Calculated properties

At the r2SCAN level, Na₇Re₂N₇ (sodium rhenium nitride) (No. 1) shows a cell volume V of 266.4 Å³, a number of formula units Z of 1 and a volume per atom of 16.65 Å³.